r2SCAN gives trigonal ordered Ba1.5Ca0.5SbO3 in P-3m1, #164 a bare conduction-electron plasma energy Ep of 2.15 eV, a lowest principal unscreened plasma frequency of 0.78 eV, a lowest bulk plasmon energy of 1.24 eV, a spectral width of the transmission window above the plasmon of 0.00 eV and an αs (opaque sample) of 72 %. r²SCAN+rVV10 gives monoclinic Ga3AsSe3 in Cm, #8 (at T = 600 K) an ω at 50% κph accumulation of 46 cm⁻¹ and an ω at 90% κph accumulation of 95 cm⁻¹. HSE06 gives InGa5As6 in P31m (+3% uniaxial strain along [11-20], other dimensions held) an average nearest-neighbor distance of 2.491 Å, a shortest As–neighbor distance in the first coordination shell of 2.462 Å and a distance from arsenic to the furthest atom in its first coordination sphere of 2.657 Å. PBEsol gives RaAuSeF in P4/nmm a V/N of 22.5 Å³ per atom. HSE06 gives the (O(i)–S(O)) defect complex in beta-gallium oxide a pairing energy (S(O)× + O(i)× ⇌ (S(O)–O(i))×, > 0 is attractive) of 1.45 eV and a pairing energy (S(O)× + O(i)′′ ⇌ (S(O)–O(i))′′, > 0 is attractive) of -0.19 eV. PBEsol gives cubic KBaAs in F-43m, #216 (remark: doubtful) an ε(0) of 10.5. r²SCAN+U predicts that double perovskite Mn2CrSbO6 has an n-type DOS effective mass of 1.4 m0, an electron effective density of states (Nc) at 300 K of 4.3e+19 per cm³, an energy of the next same-spin conduction band above the lowest conduction band of 0.00 eV, an effective mass (holes) of 3.7 m0, a mdh* of 5.4 m0 and an effective density of states in the valence band at 300 K of 3.2e+20 per cm³. r2SCAN predicts that tetragonal La2MgIr3As4 in P-4m2, #115 has an imaginary part of the dielectric constant due to interband transitions at 0.5 eV of 42, an imaginary part of the dielectric constant due to interband transitions at 0.75 eV of 23, an imaginary part of the dielectric constant due to interband transitions at 1 eV of 26, an imaginary part of the dielectric constant due to interband transitions at 1.25 eV of 18, an imaginary part of the dielectric constant due to interband transitions at 1.5 eV of 13 and an imaginary part of the dielectric constant due to interband transitions at 2 eV of 11.